DFT results

BiMg2O6Zr [R3, #146] by r²SCAN and HSE06 → largest longitudinal piezoelectric stress constant 0.70 C m⁻², largest longitudinal piezoelectric charge coefficient 2.6 pC/N, largest shear piezoelectric strain coefficient 6.9 pC/N, magnitude of the hydrostatic piezoelectric coefficient dh 5.4 pC/N, longitudinal piezoelectric g constant maximised over direction 14.2 mV m/N, maximum thickness-mode electromechanical coupling coefficient k_t² 1.3 %
zinc(II) sulfide (ZnS) [P3m1, #156] by r²SCAN → largest longitudinal piezoelectric stress constant 0.16 C m⁻², largest longitudinal piezoelectric charge coefficient 1.6 pC/N, largest shear piezoelectric strain coefficient 2.7 pC/N, magnitude of the hydrostatic piezoelectric coefficient dh 0.1 pC/N, longitudinal piezoelectric g constant maximised over direction 21.0 mV m/N, maximum thickness-mode electromechanical coupling coefficient k_t² 0.2 %